{"compound": "LaNi", "space_group": "Cmcm", "system": "element: Ni", "method": "r²SCAN", "average Ni 2p3/2 screening shift [eV]": -0.12}